DFT-r2SCAN predicts that CuV2Se2S2 in F-43m has a mean spins with what they induce (V) of 1.54 μB.
DFT-r2SCAN gives PdGaF5 (palladium gallium fluoride) in Immm a mean spins with what they induce (Pd) of 2 μB.
r²SCAN+U predicts that Ba2WF8 (barium tungsten fluoride) in C2/m has a mean spins with what they induce (W) of 2 μB.
r²SCAN+U+rVV10 gives SrFe2I8 (strontium iron iodide) in C2/m a mean spins with what they induce (Fe) of 5 μB.
r²SCAN+U+rVV10 predicts that Na2Mn2Cl7 (sodium manganese chloride) in C2/m has a mean spins with what they induce (Mn) of 4.5 μB.
r²SCAN+U predicts that FeGaTeO6 in P-31c has a mean spins with what they induce (Fe) of 5 μB.
DFT-r2SCAN gives AgAl2O(BO3)2 in C2 a mean spins with what they induce (Ag) of 1 μB.
r²SCAN+U predicts that CuHPO4 (copper hydrogen phosphate) in R-3 has a mean spins with what they induce (Cu) of 1 μB.
DFT-r2SCAN gives cubic Laves phase CaNi2 a mean spins with what they induce (Ni) of 0.19 μB.
r²SCAN+U+rVV10 gives Ag2FeI4 (silver iron iodide) in I-42m a mean spins with what they induce (Fe) of 4 μB.
r²SCAN+U gives Al2VO(BO3)2 in R32 a mean spins with what they induce (V) of 3 μB.
DFT-r2SCAN gives Ag2FeGeS4 in I-42m a mean spins with what they induce (Fe) of 4 μB.
r²SCAN+U predicts that EuAg2SiSe4 in I222 has a mean spins with what they induce (Eu) of 6.99 μB.
r²SCAN+rVV10 predicts that Bi2PdF8 (bismuth palladium fluoride) in C2/m has a mean spins with what they induce (Pd) of 2 μB.
DFT-r2SCAN predicts that intermetallic Cr4RhPd in F-43m (remark: With all its spins parallel, the crystal lies 30 meV per spin above this order in r2SCAN, which is far less than in the model. So its spins don't follow the model, and none of these values can be relied on) has a mean spins with what they induce (Cr) of 2.7 μB.
DFT-r2SCAN gives TlGeRuO6 in P312 a mean spins with what they induce (Ru) of 2.82 μB.
r²SCAN+U+rVV10 gives Cs2MoI2Cl4 in I4/mmm a mean spins with what they induce (Mo) of 2 μB.
DFT-r2SCAN gives NaCuIrBr6 (sodium copper iridium bromide) in P-31c a mean spins with what they induce (Cu) of 1 μB.
DFT-r2SCAN predicts that CaCu3O4 (calcium copper oxide) in Pm-3n has a mean spins with what they induce (Cu) of 0.72 μB.
DFT-r2SCAN predicts that TiFe4P2 in P42/mnm has a mean spins with what they induce (Fe) of 2.28 μB.
r²SCAN+U+rVV10 predicts that TlCrTiCl6 (thallium chromium titanium chloride) in C2/c has a mean spins with what they induce (Cr) of 4 μB and a mean spins with what they induce (Ti) of 1 μB.
r²SCAN+U predicts that Ca2TiVO6 (calcium titanium vanadium oxide) in C2/m has a mean spins with what they induce (V) of 1 μB.
DFT-r2SCAN gives CuReCl6 (copper rhenium chloride) in C2/m a mean spins with what they induce (Cu) of 0.70 μB and a mean spins with what they induce (Re) of 2.69 μB.